Computed values

Formula & Symmetry & Method & zz component of the As electric-field-gradient tensor in its principal axis system [×10²¹ V/m²] & Asymmetry parameter η of the As EFG tensor & Magnitude of C$_{Q}$(As) [MHz] & Highest-frequency As NQR line [MHz] & zz component of the H electric-field-gradient tensor in its principal axis system [×10²¹ V/m²] & Asymmetry parameter η of the H EFG tensor \\
\hline
AsHSe$_{4}$Tl$_{2}$ & P1, No. 1 & r2SCAN+rVV10 & 3.96 & 0.59 & 29.8 & 15.7 & 1.48 & 0.11 \\